[SevenNet-l3i5 (machine-learned potential)] ScInAlN3 in C2/m: cell volume = 268.8 Å³, number of atoms in the cell = 24
[r2SCAN] tetragonal Na2TaWO6 in I4/mmm, tetragonal: cell volume (Z = 4) = 478.4 Å³
[r2SCAN+U] orthorhombic Cs5Rb2Fe2F11 in Cmmm, orthorhombic: cell volume (40 atoms) = 851.6 Å³
[Stillinger-Weber (force field)] trigonal Zn2SeTe in P3m1, trigonal: cell volume = 409.7 Å³, number of formula units Z = 4
[HSE06] rhombohedral CaGa2As2O7 in R32, rhombohedral: cell volume (hexagonal axes, Z = 3) = 552.8 Å³
[PBEsol] SnMo6Se8 in R-3: cell volume (hexagonal axes) = 913.5 Å³, number of atoms in the cell = 45, volume per atom = 20.30 Å³
[SevenNet-0+D3(BJ) (machine-learned potential)] monoclinic HfPtS4 in P2/m, monoclinic: cell volume = 112.9 Å³, number of formula units Z = 1, volume per atom = 18.82 Å³
[PBEsol] tetragonal MgHgSn2P4 in I-4, tetragonal: cell volume = 398.4 Å³, number of formula units Z = 2
[r2SCAN] PdPt2Sb2 in R-3m: cell volume (hexagonal axes, 15 atoms) = 299.1 Å³
[LDA] monoclinic BiInTe3 in Cm, monoclinic: cell volume (Z = 2) = 314.2 Å³
[PET-OMat-S (machine-learned potential)] tetragonal ZrNi2Ge3 in I4/mmm, tetragonal: cell volume = 376.1 Å³, number of atoms in the cell = 24
[PBEsol] LiMn2O4 in Imma (remark: not the ground state): cell volume = 266.8 Å³, number of atoms in the cell = 28, volume per atom = 9.529 Å³